Computed values

formula & symmetry & system & functional & remark & result \\
\hline
B2CS & I-42d & - & PBEsol on HSE06 bands + SOC & - & orientation-averaged electron mobility at 300 K 547.1 cm2/V·s; basal-plane electron mobility at 300 K 791.3 cm2/V·s; μ$_e$ along c at 300 K 58.57 cm2/V·s; direction-averaged hole drift mobility at 300 K 928.1 cm2/V·s; mobility of holes parallel to the basal plane at T = 300 K 850.9 cm2/V·s; 300 K hole mobility along the crystallographic c axis 1082 cm2/V·s \\
MgZnO2 & P4/mmm & - & PBEsol on HSE06 bands + SOC & doubtful & orientation-averaged electron mobility at 300 K 320.1 cm2/V·s; basal-plane electron mobility at 300 K 321.0 cm2/V·s; μ$_e$ along c at 300 K 318.4 cm2/V·s; μ$_e$ along the stress axis at 300 K 321.0 cm2/V·s; average electron mobility perpendicular to the stress at 300 K 319.7 cm2/V·s \\
MgHgO2 & R-3m & +1.2% uniaxial strain along [0001] & PBEsol on HSE06 bands + SOC & - & orientation-averaged electron mobility at 300 K 129.0 cm2/V·s; μ$_e$ along the stress axis at 300 K 64.06 cm2/V·s; average electron mobility perpendicular to the stress at 300 K 161.4 cm2/V·s \\
RbNaLi$_2$Se$_2$ & P4mm & - & PBEsol on HSE06 bands + SOC & - & orientation-averaged electron mobility at 300 K 69.19 cm2/V·s; basal-plane electron mobility at 300 K 70.86 cm2/V·s; μ$_e$ along c at 300 K 65.87 cm2/V·s \\
Zn$_2$SiO$_4$ (zinc silicate) & I$\bar{4}$2m & +0.5% uniaxial strain parallel to [001] & PBEsol on HSE06 bands + SOC & - & orientation-averaged electron mobility at 300 K 91.26 cm2/V·s; μ$_e$ along the stress axis at 300 K 92.97 cm2/V·s; average electron mobility perpendicular to the stress at 300 K 90.40 cm2/V·s \\